Calculations on Sc2Mo3Si4 (Pnma) with r²SCAN yield a unit cell volume of 559.4 Å³, a number of formula units Z of 4 and a volume per atom of 15.54 Å³.

With r²SCAN, we obtain for CeNiAl2 (Cmcm) a unit cell volume of 304.8 Å³ and a number of atoms in the cell of 16.

With HSE06, we obtain for titanium(IV) carbide (P-6m2) a unit cell volume (2 atoms) of 21.19 Å³.

Calculations on ZnAl2S4 (Fd-3m) with PBEsol yield a unit cell volume (56 atoms) of 992.5 Å³ and a volume per atom of 17.72 Å³.